According to r2SCAN+rVV10, KScGeSe3 (P21/m) has a mh* along b of 0.56 mₑ, a mh* along [101] of 0.89 mₑ and a hole effective mass at 14° from [10−1] of 16 mₑ.
At the r2SCAN+U level, Fe2OF3 (Imma) shows a 3d-projected electron count per Fe site in the occupied bands of 5.9, an occupied Fe 3d band center relative to the valence band maximum of -5.34 eV, a 2p-projected electron count per O site in the occupied bands of 5.2, an occupied O 2p band center relative to the valence band maximum of -3.77 eV, a 2p-projected electron count per F site in the occupied bands of 5.7 and an occupied F 2p band center relative to the valence band maximum of -5.87 eV.
At the r2SCAN level, the Ca-Zn-Ga compound CaZn2Ga2 (I4/mmm) shows a reflection dip wavelength λ_dip of 460 nm and a R at the reflectance dip of 52 %.
At the EAM (force field) level, the (10-11) surface plane of Ag-Cu compound AgCu8 (R-3) (thickness t = 3.8 Å) shows a surface energy γ of 1.55 J m⁻².
At the PET-MAD, anharmonic (SCPH), static frequency at 300 K, on a structure that the potential relaxed and DFT didn't level, Ba3SrO4 (barium strontium oxide) (Pm-3m) (temperature: 300) shows a static frequency of the lowest Γ-point optical phonon at 300 K from SCPH with a machine-learned potential of 61 1/cm.
According to r2SCAN, PtPo7O16 (C2) (temperature: 300) has a maximum directional lattice thermal conductivity at 300 K from the Boltzmann transport equation with r2SCAN of 1.76 W/(m K), an average LTC at 300 K excluding isotope scattering, from r2SCAN Boltzmann transport calculations of 1.57 W/(m K), a four-phonon (4ph) share of scattering among the phonons responsible for heat transport at 300 K from the Peierls–Boltzmann equation in r2SCAN of 8.2 %, a phonon mean free path at 50% cumulative lattice thermal conductivity at 300 K (BTE, r2SCAN) of 27.4 nm, a phononic thermal conductivity κph parallel to the crystallographic a axis at 300 K from the BTE at the r2SCAN level of 1.60 W/(m K) and a κ_lat,b (300 K, BTE, r2SCAN) of 1.47 W/(m K).
According to HSEsol, cubic RbBH4 (F-43m) has a ΔHf of -0.43 eV per atom. Experimentally, RbBH4 (Fm-3m) has a formation enthalpy of -56.6 kcal/mol (298 K).
According to r2SCAN+rVV10, C3H5NO2SZn (P212121) has an elastic constant C11 of 35.6 GPa, an elastic constant C12 of 11.7 GPa, an elastic constant C13 of 15.1 GPa, an elastic constant C22 of 51.2 GPa, an elastic constant C23 of 15.5 GPa and an elastic constant C33 of 51.9 GPa.
According to r2SCAN, Ag2Ta4O11 (R-3c) has a conduction-band density-of-states effective mass of 0.53 mₑ, an effective density of states in the conduction band at 300 K of 9.8e+18 cm^-3, an energy separation to the next conduction band of 0.39 eV, a mh of 4.3 mₑ, a hole density-of-states effective mass of 9.1 mₑ and a valence band effective density of states Nv at 300 K of 6.9e+20 cm^-3.
According to r2SCAN, MgPt6Sb (magnesium platinum antimonide) (Fm-3m) has a Pt 5d contribution to N(EF) in states per eV per Pt atom of 0.70, a Sb 5s contribution to N(EF) in states per eV per Sb atom of 0.016 and a Sb 5p contribution to N(EF) in states per eV per Sb atom of 0.15.
At the r2SCAN+D3(BJ) level, a neutral vacancy on the S sublattice (V_S) (site 7 of 10) in TaMo4S10 (tantalum molybdenum sulfide) (Cm) (30 atoms per supercell) shows a DOS within ~0.4 eV of EF of 0.183 states/eV per atom.
According to r2SCAN, the Er-Zn-Sn compound ErZnSn2 (P4/nmm) has a plasma frequency ωp of 5.37 eV, an RMS Fermi velocity of 8.27 ×10⁵ m/s, a resistivity–mean free path product (ρλ) of 15.1 ×10⁻¹⁶ Ω m², a lowest Drude plasma frequency of 4.13 eV, a max. plasma freq. of 5.89 eV and a product of bulk resistivity and mean free path (ρ0λ) along the optimal axis of 13.0 ×10⁻¹⁶ Ω m².